Calculated properties

Compound; Symmetry; Case; Method; Remark; Formation energy [eV]
Al₉Ru₂Y₃; Immm; neutral v_Ru, 28-atom simulation cell, with respect to the elemental phases; r2SCAN meta-GGA; -; 2.48
ZrHfCN; I4̄m2; neutral v_N, 32-atom simulation cell, with respect to the elemental phases; r2SCAN meta-GGA; -; 3.93
AlPd₁₄Hf; P4/mmm; neutral v_Pd (site 3 of 5), 32-atom simulation cell, with respect to the elemental phases; r2SCAN meta-GGA; -; 1.57
GaBa; P6₃/mmc; neutral Gaᵢ, Ba-rich limit, 24-atom supercell; SCAN; doubtful: it includes the strain energy of another functional's geometry; 0.79
Al₂Pd₄YCa; P6̄m2; neutral v_Pd, 2h site at (1/3, 2/3, 0.19), Pd-rich conditions; r2SCAN meta-GGA; -; 1.67
AuSbTe₂; Cmmm; neutral Sb_Te, 32-atom simulation cell, with respect to the elemental phases; r2SCAN meta-GGA; doubtful; -0.11
ZnPt₃Ba₂Si₄; P4̄m2; neutral Bᵢ, 30-atom simulation cell, with respect to the elemental phases; HSE06 hybrid DFT; doubtful: it includes the strain energy of another functional's geometry; 1.11
RbNaPtF6; P312; neutral F vacancy, 27-atom cell, from the pure elements; DFT-LDA; doubtful: it includes the strain energy of another functional's geometry; 4.07
Nb12O29; C2/m; neutral O vacancy, O-rich; r2SCAN meta-GGA; -; 4.62
Co₃U₂Si; P6₃/mmc; neutral v_U, U-rich growth conditions; r2SCAN meta-GGA; -; 2.46
Hg5ZnSeTe5; P1; neutral Zn interstitial, 36-atom cell, from the pure elements; vdW-DF3-opt1; doubtful: it includes the strain energy of another functional's geometry; 0.94
Pd₇Fe₅; C2/m; neutral v_Fe, Fe-rich growth conditions; r2SCAN meta-GGA; -; 1.36
InNH₅OF₄; P1̄; neutral v_F (site 3 of 4), 24-atom simulation cell, with respect to the elemental phases; GGA-PBEsol; -; 4.87
Cu₄Y₃Si₂; C2/m; neutral v_Cu (next to 1 Cu and 2 Si), 27-atom simulation cell, with respect to the elemental phases; PET-OMat-S (machine-learned potential); -; 1.18
Zn₅Y₂Si; P2₁/m; neutral v_Zn (5-fold site), 32-atom simulation cell, with respect to the elemental phases; r2SCAN meta-GGA; -; 1.48
Al₃Hf₁₂Mg; P4/mmm; neutral Hfᵢ, 32-atom simulation cell, with respect to the elemental phases; PET-MAD-S 1.6 (machine-learned potential); -; 4.83
CoMg₄; I4/m; neutral Mgᵢ, Co-rich limit, 60-atom supercell; r²SCAN+rVV10; doubtful: it includes the strain energy of another functional's geometry; 0.13
Al₂SrS₄; Cccm; neutral v_Sr, 28-atom simulation cell, with respect to the elemental phases; r²SCAN+rVV10; -; 8.67
Al₃Mo₂V₂; R3̄m; neutral Mo_Al (14-fold site), 28-atom simulation cell, with respect to the elemental phases; MACE-MPA-0 (machine-learned potential); -; 0.17
Hf₅Sc₃N₈; R3̄m; neutral v_N, N-rich growth conditions; r2SCAN meta-GGA; -; 4.08
Cu₅AgPd₂; I4/mmm; neutral Ag_Cu (next to 2 Ag, 6 Cu and 4 Pd), 32-atom simulation cell, with respect to the elemental phases; GGA-PBEsol; -; 0.32
Cu₄Sc₂YMg; R3̄m; neutral Y_Mg, 32-atom simulation cell, with respect to the elemental phases; PET-MAD-S 1.6 (machine-learned potential); -; 0.07
WMo3Se8; Imm2; neutral Se vacancy (site 3 of 4), 24-atom cell, from the pure elements; BEEF-vdW; doubtful: it includes the strain energy of another functional's geometry; 2.67
Ba5Ta4O15; P-3m1; neutral Ta vacancy, Ta-rich; r2SCAN meta-GGA; -; 12.48
Sc2SiSe; Cmcm; neutral Sc vacancy, site 4c at 0 0.33 0.25, Sc-rich; r2SCAN meta-GGA; -; 1.76
Ag2BeSnSe4; I-4; neutral Be vacancy, Be-rich; r²SCAN+rVV10; -; 2.81
InAuMg; P6̄2m; neutral Hᵢ, 27-atom simulation cell, with respect to the elemental phases; GGA-PBEsol; -; 0.46
Zn₂Cu₂Ca; I4/mmm; neutral Cuᵢ, 25-atom simulation cell, with respect to the elemental phases; GGA-PBEsol; -; 0.93
PtMn₂Ti; P4/mmm; neutral v_Pt, Pt-rich growth conditions; r2SCAN meta-GGA; -; 4.03
YErSm₂P₄; P2/m; neutral v_Y, Y-rich growth conditions; r2SCAN meta-GGA; -; 7.69
Cu₆CaSb₄; P3; neutral v_Cu (7-fold site), 33-atom simulation cell, with respect to the elemental phases; PET-OMat-S (machine-learned potential); -; 0.07
InPdPtY; P6₃mc; neutral v_Pt, 32-atom simulation cell, with respect to the elemental phases; HSE06 hybrid DFT; doubtful: it includes the strain energy of another functional's geometry; 2.22